First-principles data

Ge5Si11 (P1) | HSE06 with spin–orbit coupling | intrinsic Seebeck coefficient along the direction of highest electrical conductivity at 600 K: -61 uV/K | intrinsic Seebeck coefficient along the direction of highest electrical conductivity at 900 K: -25 uV/K | undoped Seebeck coefficient along the second-best conducting direction at 600 K: -124 uV/K | undoped Seebeck coefficient along the second-best conducting direction at 900 K: -101 uV/K | thermoelectric power of the undoped crystal along its least conducting principal axis at 600 K: -212 uV/K | thermoelectric power of the undoped crystal along its least conducting principal axis at 900 K: 11 uV/K
cubic Rb3(SeO4)F (#215) | r2SCAN | E_above_hull: 22 meV/atom | cohesive energy per atom: 3.71 eV/atom | mass density: 3.64 g/cm3
Tl2CaGeCl6 (R-3) | HSE06 | computed energy gap: 4.37 eV
tetragonal Y2Ru5Ga9 (#139) | r2SCAN | reflectivity at 450 nm: 45 % | reflectivity at 550 nm: 50 % | reflectivity at 633 nm: 51 % | reflectivity at 650 nm: 52 %
Cs4RhO5 (I4) | r2SCAN | 5p orbital population per Cs atom (occupied states): 5.9 | centroid of the occupied Cs 5p PDOS (E_VBM = 0): -8.06 eV | 4d orbital population per Rh atom (occupied states): 6.5 | centroid of the occupied Rh 4d PDOS (E_VBM = 0): -4.56 eV | 2p orbital population per O atom (occupied states): 5.0 | centroid of the occupied O 2p PDOS (E_VBM = 0): -1.98 eV
orthorhombic BeCd4Se3Te2 (#44), under an applied pressure of 1 GPa | PBEsol | lowest Γ-point phonon frequency excluding acoustic modes (imaginary reported as negative): 25.37 1/cm
diamond cubic Si, nitrogen substitutional next to a zinc substitutional (NSi–ZnSi) | r2SCAN | pairing energy (positive = bound) for (N_Si-Zn_Si)^0 formed from N_Si^+1 + Zn_Si^-1: 1.78 eV | pairing energy (positive = bound) for (N_Si-Zn_Si)^-1 formed from N_Si^0 + Zn_Si^-1: 1.85 eV
tetragonal SrSc4Cu5 (#123) | r2SCAN | hyperbolic bandwidth: 0.00 eV | mean ε2 over 800–2500 nm (interband only, no Drude term): 27
AgBSe2 (P-1) | r2SCAN+rVV10 | electron affinity of an isolated layer: 4.01 eV | out-of-plane distance between a layer's outermost nuclei: 3.35 Å | interlayer spacing in the crystal: 6.07 Å | shortest interlayer contact: 3.66 Å
rhombohedral Ni2CoFe3(PO4)6 (#146) | r2SCAN+U | Co atomic magnetic moment μ(Co): 2.99 Bohr magnetons
monoclinic Sc4GeAsSe2 (#10) | r2SCAN | unscreened Drude plasma frequency ħω_p: 3.71 eV | minimum unscreened plasma energy over polarizations: 3.58 eV | lowest plasmon energy ħω_pl: 17.73 eV | solar energy absorption of an opaque layer: 60 % | VLT (10 nm film): 38 % | hyperbolic bandwidth: 0.00 eV
Au (R-3m) | r2SCAN | N(EF): 0.27 per eV per atom
hexagonal CrN2 (#194), temperature: 300 | HSE06 | lattice thermal conductivity (LTC) along the highest-LTC direction, HSE06-BTE, 300 K: 241.57 W/m-K | HSE06-BTE average κ_lat at 300 K with no isotope scattering: 228.36 W/m-K | relative weight of the four-phonon channel in the scattering of phonons that carry heat, from HSE06-based Boltzmann transport at 300 K: 0.6 % | phonon MFP at 50% of cumulative κL at 300 K from the HSE06 Boltzmann transport equation: 154.2 nm | BTE-calculated a-axis lattice thermal conductivity κL at T = 300 K at the HSE06 level: 196.47 W/m-K | lattice thermal conductivity along the b axis at 300 K from the Boltzmann transport equation with HSE06: 196.47 W/m-K
monoclinic Zn2Ni9O13 (#12) | r2SCAN+U | mass density: 6.47 g/cm3
orthorhombic PdAuGa3 (#71) | r2SCAN | absorption cross section per unit volume of a small sphere in water from 400 to 700 nm: 13 μm²/μm³ | absorption cross section per unit volume of a small sphere in water from 700 to 1350 nm: 2.7 μm²/μm³
KLiAg2I4 (I222) | r2SCAN+rVV10 shifted to the HSE06 gap | long-wavelength limit of the optical refractive index n∞: 2.06 | optical permittivity ε_opt: 4.25 | refractive index at a wavelength of 589 nm: 2.15 | long-wavelength birefringence: 0.172 | Δn at 589 nm: 0.198 | direct optical absorption onset E_onset at 1 μm⁻¹: 3.44 eV